[PET-MAD, harmonic, on a structure that the potential relaxed and DFT didn't] NiPtS₂ (nickel platinum sulfide) (No. 76): ω_upper/ω_lower of the lowest phonon gap (MLIP, 1 if none) = 1.3, ZPE (MLIP) = 48.4 meV atom⁻¹, harmonic lattice entropy at 298 K from ML force field phonons = 100.0 J/(mol K)
[r2SCAN+rVV10] MnFeSe₂ (manganese iron selenide) (No. 115): vibrational contribution to the entropy at 50 K = 18.8 J/(mol K), vibrational contribution to the entropy at 100 K = 51.2 J/(mol K), vibrational contribution to the entropy at 200 K = 104.8 J/(mol K), vibrational contribution to the entropy at 298 K = 141.2 J/(mol K), vibrational contribution to the entropy at 600 K = 208.4 J/(mol K), vibrational contribution to the entropy at 1000 K = 259.2 J/(mol K)
[r2SCAN+rVV10] Rb₃Pu₂HfS₆ (rubidium plutonium hafnium sulfide) (No. 12): ΔE_hull = 17 meV atom⁻¹, crystal binding energy relative to isolated atoms = 4.78 eV per atom, D(EF) = 0.51 per eV per atom, γ_band = 14.4 mJ/(mol K²), ρ_calc = 5.78 g/cm^3, formation enthalpy with spin-orbit coupling = -1.844 eV per atom
[PBEsol+DMFT] FeNi₂Te₄ (iron nickel telluride) (No. 12): Sommerfeld constant = 20.090 mJ/(mol K²)
[r2SCAN] CoZrSiB amorphous alloy (atomic ratio Co:Zr:Si:B = 58:8:18:16) (remark: a learned potential made the glass): S_vib at T = 300 K = 2.95 k_B per atom, zero-point energy (ZPE) = 50.0 meV atom⁻¹
[r2SCAN] RuPtP (ruthenium platinum phosphide) (No. 216): lowest zone-center optical phonon frequency (negative if imaginary) = 215.1 cm-1, direction-averaged CLTE at 300 K = 7.936 10⁻⁶/K, average Grüneisen parameter at 300 K = 2.308, isobaric heat capacity Cp at T = 300 K = 69.63 J/(mol K), 298.15 K entropy = 87.03 J/(mol K)
[r2SCAN] Sc₆VTe₂ (scandium vanadium telluride) (No. 189): ΔE_hull = 1 meV atom⁻¹, crystal binding energy relative to isolated atoms = 4.33 eV per atom, D(EF) = 0.57 per eV per atom, γ_band = 12.06 mJ/(mol K²), ρ_calc = 4.64 g/cm^3, formation enthalpy with spin-orbit coupling = -0.614 eV per atom
[r2SCAN+rVV10] PdTiSe₂ (palladium titanium selenide) (No. 14): ΔE_hull = 128 meV atom⁻¹, crystal binding energy relative to isolated atoms = 4.56 eV per atom, D(EF) = 0.04 per eV per atom, γ_band = 0.40 mJ/(mol K²), ρ_calc = 6.00 g/cm^3